r2SCAN meta-GGA predicts that the MnNb/a-Al2O3 interface (remark: a learned potential made the glass) has a work function of the separated electrode of 3.73 eV and a W_sep (unrelaxed) of 2.46 J/m².

r2SCAN meta-GGA predicts that the GaW/a-HfSiO4 interface (remark: a learned potential made the glass) has a work function of the separated electrode of 4.45 eV and a W_sep (unrelaxed) of 0.371 J/m².

r2SCAN meta-GGA predicts that the crystalline RuTi/a-HfSiO4 interface, with 4.5 O/nm² at the interface (remark: a learned potential made the glass) has a work function of the separated electrode of 4.225 eV and a W_sep (unrelaxed) of 2.416 J/m².